Calculations on InGeTe (R-3m) with r²SCAN+rVV10 yield a bulk modulus B0 of 29 GPa.
Calculations on SrNi2F8 (C2, monoclinic) (T = 600 K) with r²SCAN+U yield a cubic anharmonic force as a percentage of the harmonic force at classical thermal displacements of 25, a percentage contribution of four-phonon processes to the scattering of heat-carrying phonons of 19 and a coherences' conductivity κC as a percentage of total lattice thermal conductivity of 36.
With r2SCAN, we obtain for Ba2Zn4AlGe3 (P-4m2, tetragonal) a bulk modulus B0 of 60 GPa.
Calculations on Al2GeO5 (Pnnm) with r2SCAN yield an electron effective mass along a of 0.42 m_e, an electron effective mass along c of 0.43 m_e and a me* along b of 0.44 m_e.